First-principles data

r²SCAN gives Au3SiP7 in P21/m an E_above_hull of 31 meV per atom, an E_coh of 3.64 eV/atom, an electronic DOS g(EF) of 0.02 per eV per atom, a γ_bare of 0.6 mJ/(mol K²), a crystal density of 6.94 g/cc and a formation energy per atom including spin-orbit coupling of -0.138 eV/atom.
a learned potential, quasi-harmonic to first order, at constant pressure, without any electrons' part, on a structure that the potential relaxed and DFT didn't predicts that CsK2As in Fm-3m has a molar heat capacity Cp at 300 K using a machine-learning force field of 106.8 J/(mol K).
PBEsol+DMFT predicts that PdNi4 in I4/m has an electronic specific heat coefficient of 123.20 mJ/(mol K²).
r²SCAN gives Sc2CoZn in Cmcm an E_above_hull of 35 meV per atom, an E_coh of 3.91 eV/atom, an electronic DOS g(EF) of 0.49 per eV per atom, a γ_bare of 4.60 mJ/(mol K²) and a crystal density of 5.18 g/cc.
r2SCAN+rVV10 gives Pu2ICl3 in C2/m an E_above_hull of 99 meV per atom, an E_coh of 4.14 eV/atom, an electronic DOS g(EF) of 0.21 per eV per atom, a γ_bare of 3.06 mJ/(mol K²), a crystal density of 5.94 g/cc and a formation energy per atom including spin-orbit coupling of -1.906 eV/atom.
r2SCAN+rVV10 predicts that chalcopyrite CdSnAs2 has a V(300 K) of 28.13 Å^3/atom, a crystal density (300 K) of 5.62 g/cc, a bulk modulus K0 in the static approximation of 58 GPa, a bulk modulus at 0 K of 57 GPa, a bulk modulus at 300 K of 57 GPa and an isobaric heat capacity at 300 K of 95.6 J/(mol K). Measurements on it find a density of 5.72 g/cm³ (chalcopyrite) and a heat capacity of 97.6 J/(mol K).
PBEsol+DMFT gives Co3Al in I4/mmm an electronic specific heat coefficient of 114.44 mJ/(mol K²).
PBEsol+DMFT predicts that Pt2NiTe6 in P-31m has an electronic specific heat coefficient of 8.946 mJ/(mol K²).
r2SCAN+U predicts that BiCrSbO6 in P42nm has a heat capacity Cv at 50 K of 24.3 J/(mol K), a heat capacity Cv at 100 K of 68.4 J/(mol K), a heat capacity Cv at 200 K of 136.8 J/(mol K), a heat capacity Cv at 298 K of 173.7 J/(mol K), a heat capacity Cv at 600 K of 208.8 J/(mol K) and a heat capacity Cv at 1000 K of 218.7 J/(mol K).
PBEsol+DMFT gives ordered LaNiSn0.5Si0.5As in P4mm (-0.5% biaxial strain parallel to (001)) an electronic specific heat coefficient of 6.168 mJ/(mol K²).
r²SCAN predicts that RbPdTeO6 in P312 has an E_above_hull of 85 meV per atom, an E_coh of 3.62 eV/atom, an electronic DOS g(EF) of 0.30 per eV per atom, a γ_bare of 6.39 mJ/(mol K²), a crystal density of 4.62 g/cc and a formation energy per atom including spin-orbit coupling of -0.926 eV/atom.
r2SCAN+rVV10 gives melt-quenched amorphous silicon sodium oxide (Na/(Si+Na) = 0.3) (remark: a learned potential made the glass) a phonon entropy at 300 K of 2.02 k_B per atom and a phonon zero-point energy of 93.9 meV per atom.
r²SCAN predicts that MgTa6C3S6 in C2/m has an E_above_hull of 0.0 meV per atom, an E_coh of 6.75 eV/atom, an electronic DOS g(EF) of 0.23 per eV per atom, a γ_bare of 8.5 mJ/(mol K²), a crystal density of 8.72 g/cc and a formation energy per atom including spin-orbit coupling of -1.121 eV/atom.
r2SCAN, quasi-harmonic to first order, at constant pressure, with the electrons' part, if any gives Mg2SiO4 in P-3m1 a CP (r²SCAN, T = 300 K) of 119.0 J/(mol K). As measured, Mg2SiO4 (forsterite, Pnma) has a heat capacity of 118 J/(mol K) (298 K).
PBEsol+DMFT predicts that NbWZr2S8 in P3m1 has an electronic specific heat coefficient of 8.11 mJ/(mol K²).
r²SCAN predicts that Mg14ZrSn in P-6m2 has an E_above_hull of 70 meV per atom, an E_coh of 2.07 eV/atom, an electronic DOS g(EF) of 0.42 per eV per atom, a γ_bare of 15.7 mJ/(mol K²), a crystal density of 2.54 g/cc and a formation energy per atom including spin-orbit coupling of -0.013 eV/atom.
PBEsol gives Ca2MgPAs in Cmc21 a lowest optical phonon frequency at Γ (imaginary shown as negative) of 95.35 1/cm, a mean high-frequency relative permittivity of 8.771, a coefficient of linear expansion at 300 K averaged over the three principal axes of 12.75 ppm/°C, a Gruneisen gamma at 300 K of 1.166, an isobaric heat capacity at 300 K of 116.90 J/(mol K) and a S at 298.15 K of 151.70 J/(mol K).
r²SCAN gives cubic perovskite SrSiO3 a 50 K vibrational entropy of 1.5 J/(mol K), a 100 K vibrational entropy of 12.0 J/(mol K), a 200 K vibrational entropy of 44.0 J/(mol K), a 298 K vibrational entropy of 75.5 J/(mol K), a 600 K vibrational entropy of 148.0 J/(mol K) and a 1000 K vibrational entropy of 208.5 J/(mol K). In the lab, SrSiO3 (C2/c) shows a standard entropy of 96.6 J/(mol K) (298 K).
r2SCAN+rVV10 gives Ba2PtP3 in P21/c an E_above_hull of 13 meV per atom, an E_coh of 4.68 eV/atom, an electronic DOS g(EF) of 0.43 per eV per atom, a γ_bare of 6.12 mJ/(mol K²), a crystal density of 6.26 g/cc and a formation energy per atom including spin-orbit coupling of -1.133 eV/atom.
r2SCAN+U, quasi-harmonic to first order, at constant pressure, with the electrons' part, if any predicts that Zn3FeB6O13 in Cm has a heat capacity at constant pressure at 300 K (r2SCAN+U) of 324 J/(mol K).
r²SCAN gives ErCoC in P42/mmc an E_above_hull of 0.0 meV per atom, an electronic DOS g(EF) of 0.27 per eV per atom, a γ_bare of 1.89 mJ/(mol K²), a crystal density of 8.94 g/cc and a non-4f contribution to the total magnetic moment of 0.00 μB per formula unit.
r²SCAN gives La2Pd2Au in Cmmm an E_above_hull of 3 meV per atom, an E_coh of 4.78 eV/atom, an electronic DOS g(EF) of 0.68 per eV per atom, a γ_bare of 8.05 mJ/(mol K²), a crystal density of 9.55 g/cc and a formation energy per atom including spin-orbit coupling of -0.889 eV/atom.
PBEsol predicts that B5N4Sb in I-4 has an isobaric heat capacity at 300 K of 128.1 J/(mol K), a S at 298.15 K of 79.31 J/(mol K), a n_avg (long-wavelength limit, mean over directions) of 2.713 and a Δn (ne − no) of -0.089.
PBEsol+DMFT predicts that RuZrVN2 in R3m (keeping the RuZrNbN2 lattice) has an electronic specific heat coefficient of 33.210 mJ/(mol K²).